DFT results

Co2Rh (space group I4/mmm, no. 139) by DFT (r2SCAN) => conventional cell volume (6 atoms) 73.32 Å³, volume per atom 12.22 Å³
Hf2Zr4AgAu (space group P4/mmm, no. 123) by SevenNet-l3i5 (machine-learned potential) => conventional cell volume 172.9 Å³, number of formula units Z 1, volume per atom 21.61 Å³
NbO2 (space group C2/m) by SevenNet-l3i5 (machine-learned potential) => conventional cell volume (Z = 8) 336.9 Å³
GdNiIrGe2 (space group P4/nmm, no. 129) by PBE+U => conventional cell volume (10 atoms) 176.4 Å³
orthorhombic TiNiSi (space group Pnma, no. 62) by DFT (r2SCAN) => conventional cell volume (12 atoms) 155.5 Å³, volume per atom 12.96 Å³
MgGa3 (space group I4/mmm) by PET-OMat-S (machine-learned potential) => conventional cell volume (Z = 2) 152.1 Å³, volume per atom 19.01 Å³
TiNb3O8 (space group Immm) by DFT (r2SCAN) => conventional cell volume 274.8 Å³, number of formula units Z 2
Rb2Mg2Cr3O12 (space group P213) by r2SCAN+rVV10 => conventional cell volume (Z = 4) 1109 Å³
TiWS3Se (space group R3m) by r2SCAN+D3(BJ) => conventional cell volume (hexagonal axes) 342.7 Å³, number of atoms in the cell 18
Ir6Zn3Al2Ga (space group Cmmm, no. 65) by DFT (r2SCAN) => conventional cell volume 324.0 Å³, number of atoms in the cell 24, volume per atom 13.50 Å³
Cs2NaFeF6 (space group Fm-3m, no. 225) by r2SCAN+U => conventional cell volume 663.2 Å³, number of atoms in the cell 40, volume per atom 16.58 Å³
HfZrN2 (space group Pmmn, no. 59) by DFT-PBEsol => conventional cell volume 92.73 Å³, number of atoms in the cell 8
Pd3Te2 (space group R32, no. 155) by DFT (r2SCAN) => conventional cell volume (hexagonal axes, 15 atoms) 323.1 Å³
SrGd11Cu3ZrO24 (space group P1) by hybrid DFT (HSE06) => conventional cell volume (Z = 1) 546.8 Å³
UN (space group Fm-3m) by r2SCAN-L => conventional cell volume (8 atoms) 119.5 Å³
Mg5Ga2Al (space group P63/mmc, no. 194) by DFT (r2SCAN) => conventional cell volume 336.2 Å³, number of atoms in the cell 16
InGa5AsSb5 (space group P3m1, no. 156) by OFR2 => conventional cell volume 338.6 Å³, number of atoms in the cell 12
Mo4SeTe7 (space group P3m1, no. 156) by rev-vdW-DF2 => conventional cell volume 299.4 Å³, number of formula units Z 1
Li15Cu9Ti8Ge4O36 (space group P-1, no. 2) by r2SCAN+U => conventional cell volume (72 atoms) 707.0 Å³
InAlPSb (space group P3m1, no. 156) by DFT-PBE => conventional cell volume 111.7 Å³, number of atoms in the cell 4, volume per atom 27.93 Å³
Sc2Cu3Ga (space group R-3m, no. 166) by PET-OMat-S (machine-learned potential) => conventional cell volume (hexagonal axes, 18 atoms) 281.4 Å³
RbKLi2Se2 (space group P4mm, no. 99) by MS1 => conventional cell volume 155.7 Å³, number of atoms in the cell 6
wurtzite GaP by DFT-PBE => conventional cell volume 83.36 Å³, number of formula units Z 2
ZnSnSSe (space group P2/m, no. 10) by DFT-PBEsol => conventional cell volume (8 atoms) 167.1 Å³